Q: What does DFT-r2SCAN give for AgCuSb in F-43m?
A: The unit-cell volume is 245.2 Å³ and the number of formula units Z is 4.

Task: estimate the DFT-r2SCAN result for Zr7Pt3 in P63mc.
Answer: unit-cell volume (Z = 2) 432.8 Å³

Task: estimate the MACE-MPA-0 (machine-learned potential) result for Ti$_{3}$S in Cmcm, no. 63.
Answer: unit-cell volume 244.1 Å³ and number of atoms in the cell 16

Q: What does DFT-PBEsol give for Ba$_{2}$CdSe$_{3}$ in Pnma, no. 62?
A: The unit-cell volume is 726.0 Å³, the number of atoms in the cell is 24 and the volume per atom is 30.25 Å³.

Task: estimate the PET-OMat-S (machine-learned potential) result for ordered Sn$_{0.625}$Ge$_{0.375}$ in P-43m, no. 215.
Answer: unit-cell volume (8 atoms) 253.6 Å³

Task: estimate the DFT-r2SCAN result for Ba$_{2}$In$_{6}$Sn in P-3m1, no. 164.
Answer: unit-cell volume 272.9 Å³ and number of atoms in the cell 9

Q: What does DFT-r2SCAN give for Co$_{3}$Rh$_{2}$Pt in Cmcm, no. 63?
A: The unit-cell volume is 309.6 Å³ and the number of formula units Z is 4.

Task: estimate the DFT-HSE06 result for AgPtPS$_{2}$ in Cmc2$_{1}$, no. 36.
Answer: unit-cell volume 365.4 Å³, number of atoms in the cell 20 and volume per atom 18.27 Å³

Q: What does DFT-HSE06 give for V$_{3}$Cu$_{2}$ in I4/mmm, no. 139?
A: The unit-cell volume (10 atoms) is 125.5 Å³.

Task: estimate the DFT-HSE06 result for K3Nb3O6(BO3)2 in P31m.
Answer: unit-cell volume (20 atoms) 264.6 Å³

Q: What does DFT-HSE06 give for Cd$_{5}$OSe$_{4}$ in I-4m2, no. 119?
A: The unit-cell volume is 514.6 Å³ and the number of atoms in the cell is 20.

Task: estimate the rev-vdW-DF2 result for wurtzite CdS in P63mc.
Answer: unit-cell volume 103.9 Å³ and number of atoms in the cell 4

Task: estimate the rSCAN result for KNa$_{2}$BN$_{2}$ in I4/mmm, no. 139.
Answer: unit-cell volume (12 atoms) 181.0 Å³

Task: estimate the MACE-MPA-0 (machine-learned potential) result for Li$_{3}$Ag in Fm-3m, no. 225.
Answer: unit-cell volume 274.8 Å³, number of atoms in the cell 16 and volume per atom 17.17 Å³

Q: What does PET-OMAD-S (machine-learned potential) give for TiTaNbAl in F-43m?
A: The unit-cell volume (Z = 4) is 267.0 Å³.

Q: What does r2SCAN+rVV10 give for Li$_{5}$NS in P-6m2, no. 187?
A: The unit-cell volume is 86.94 Å³ and the number of atoms in the cell is 7.